DFT results

Q: What does r²SCAN give for ferroelectric colemanite (CaB3O4(OH)3·H2O)?
A: The electron DOS mass m_de is 0.57 m₀, the CB effective density of states at 300 K is 1.1e+19 cm^-3, the energy separation to the next conduction band is 0.95 eV, the hole eff. mass is 14 m₀, the m*_DOS,h is 16 m₀ and the effective DOS N_v (T = 300 K) is 1.6e+21 cm^-3.

Task: estimate the r²SCAN result for Pb2HgF6 (Immm, no. 71).
Answer: electron DOS mass m_de 2.0 m₀, CB effective density of states at 300 K 7.1e+19 cm^-3, energy separation to the next conduction band 2.31 eV, hole eff. mass 5.9 m₀, m*_DOS,h 13 m₀ and effective DOS N_v (T = 300 K) 1.2e+21 cm^-3

Task: estimate the r2SCAN+rVV10 result for Sr2SnS4 (P21/c, no. 14).
Answer: electron DOS mass m_de 0.42 m₀, CB effective density of states at 300 K 6.8e+18 cm^-3, energy separation to the next conduction band 0.28 eV, hole eff. mass 8.5 m₀, m*_DOS,h 8.9 m₀ and effective DOS N_v (T = 300 K) 6.7e+20 cm^-3

Q: What does r2SCAN+U+rVV10 give for LiSrMnCl6 (C2)?
A: The electron DOS mass m_de is 4.1 m₀, the CB effective density of states at 300 K is 2.1e+20 cm^-3, the ΔE from CBM to opposite-spin CBM is 2.73 eV, the hole eff. mass is 4.3 m₀, the m*_DOS,h is 3.4 m₀ and the effective DOS N_v (T = 300 K) is 1.6e+20 cm^-3.